{"formula": "Zr2PdZn", "sg": "I4/mmm", "xc": "r2SCAN meta-GGA", "CIELAB lightness": 78, "CIELAB a* (+ red, − green)": 6, "b* (CIELAB color)": 13, "CIELAB chroma C*": 14}
{"formula": "ScRu2IrC", "sg": "P4/mmm", "case": "recoil-free γ-ray resonance absorption by iridium-193", "xc": "r2SCAN meta-GGA", "chemical isomer shift of Ir relative to iridium metal [mm/s]": 0.04}
{"formula": "low-temperature monoclinic BaBiO3", "sg": "P21/c", "case": "electrons in the conduction band", "xc": "r2SCAN + SOC", "remark": "The undoped crystal's own electrons and holes change the coefficient by 10 μV/K or more up to 10¹⁸ per cm³ at 300 K, up to 10¹⁹ at 600 K and up to 10²⁰ at 900 K, and the second set's often at heavier doping and lower temperature too. Those values hang on the gap, and on giving electrons and holes the same relaxation time. r2SCAN usually makes a gap too narrow. HSE06 gives these bands a gap of 0.60 eV", "thermopower S with 1e+18 carriers/cm³ at room temperature [uV/K]": -320, "thermopower S with 1e+19 carriers/cm³ at room temperature [uV/K]": -189, "thermopower S with 1e+20 carriers/cm³ at room temperature [uV/K]": -74}
{"formula": "Zr4C3", "sg": "C2/m", "xc": "r2SCAN meta-GGA", "elastic tensor component C44 [GPa]": 127, "elastic tensor component C55 [GPa]": 127, "elastic tensor component C66 [GPa]": 127, "elastic tensor component C15 [GPa]": -14.9, "elastic tensor component C25 [GPa]": -1.2, "elastic tensor component C35 [GPa]": -11.6}
{"formula": "Y2O2Se", "sg": "P-3m1", "case": "temperature: 300", "xc": "r2SCAN+rVV10", "κ_L along the highest-κ direction at room temperature (r2SCAN, BTE) [W/(m·K)]": 17.30, "r2SCAN-BTE orientationally averaged lattice thermal conductivity at room temperature in the isotopically pure limit [W/(m·K)]": 17.33, "four-phonon (4ph) share of scattering among the phonons responsible for heat transport at room temperature from the Peierls–Boltzmann equation in r2SCAN [%]": 4.6, "phonon MFP at 50% of cumulative κ_L at room temperature from the Boltzmann transport equation with r2SCAN [nm]": 41.1, "r2SCAN-BTE κ_l ∥ a at room temperature [W/(m·K)]": 17.30, "κ_ph(300 K) parallel to b from the Peierls–Boltzmann equation at the r²SCAN level [W/(m·K)]": 17.30}
{"formula": "Mg(0001)/CaGa4O7(100)", "xc": "r2SCAN+rVV10", "shortest interatomic distance across the interface [Å]": 1.96, "interfacial dipole shift [eV]": 0.02}
{"formula": "Sr3AlAs3", "sg": "Cmce", "case": "hydrogen interstitial (H_i)", "xc": "r2SCAN+rVV10 with HSE06 band edges", "(+/−) charge transition level above the VBM [eV]": 1.03, "(+/−) charge transition level below the CBM [eV]": 0.55}
{"formula": "Cu7Al", "sg": "Fm-3m", "xc": "r2SCAN meta-GGA", "width of the photon-energy range with indefinite permittivity [eV]": 0.00, "chroma √(a*² + b*²)": 11, "lightness L*": 85, "a* (+ red, − green)": 2, "b*": 11, "lowest of the three principal plasma energies [eV]": 7.91}